DFT results

With r²SCAN+SOC, we obtain for Ag2HgGeO4 [Fmm2] (remark: The undoped crystal's own electrons and holes change the coefficient by 10 μV/K or more up to 10²¹ per cm³ at 300 K, up to 10²¹ at 600 K and up to 10²¹ at 900 K, and the second set's often at heavier doping and lower temperature too. Those values, of which some even have their sign reversed, hang on the overlap, and on giving electrons and holes the same relaxation time. r2SCAN can close a real gap. HSE06 gives these bands a gap of 0.81 eV) a undoped conductivity over relaxation time (c, 300 K) of 3.1 ×10¹⁸ per Ω m s, a undoped conductivity over relaxation time (c, 600 K) of 5.9 ×10¹⁸ per Ω m s and a undoped conductivity over relaxation time (c, 900 K) of 9.4 ×10¹⁸ per Ω m s.